Computed values

AsBInN (space group P3m1, no. 156) by PBEsol -> unit cell volume 59.18 Å³, number of formula units Z 1, volume per atom 14.80 Å³
Pd3Cu3Sn2 (space group R-3m) by PBE -> unit cell volume (hexagonal axes, Z = 3) 373.0 Å³
NdO$_3$V (space group P2$_1$/m, no. 11) by r²SCAN+U -> unit cell volume (20 atoms) 238.0 Å³
Al$_2$MgSe$_4$ (space group Cmmm, no. 65) by r²SCAN+rVV10 -> unit cell volume (Z = 2) 326.5 Å³
Cr$_2$FO$_3$ (space group Cc, no. 9) by r²SCAN+U -> unit cell volume (Z = 4) 238.8 Å³, volume per atom 9.950 Å³
Na2CAs2 (space group I4/mmm) by PET-MAD-S 1.6 (machine-learned potential) -> unit cell volume (Z = 2) 325.4 Å³
SrCaVTaO6 (space group Pmmm) by PET-OMat-S (machine-learned potential) -> unit cell volume (Z = 1) 127.9 Å³
As$_2$In$_3$P (space group Imm2, no. 44) by r²SCAN -> unit cell volume (Z = 2) 330.5 Å³
InTa$_3$ (space group Pm$\bar{3}$n, no. 223) by optB86b-vdW -> unit cell volume 147.7 Å³, number of atoms in the cell 8
ordered GaP$_{0.5}$As$_{0.5}$ (space group P$\bar{4}$m2, no. 115) by PBEsol -> unit cell volume (8 atoms) 170.7 Å³, volume per atom 21.34 Å³
B$_6$GaHf$_2$ (space group P6/mmm, no. 191) by TM -> unit cell volume 85.88 Å³, number of atoms in the cell 9
AlO$_3$Sc (space group R3c, no. 161) by PET-OMat-S (machine-learned potential) -> unit cell volume (hexagonal axes, Z = 6) 301.1 Å³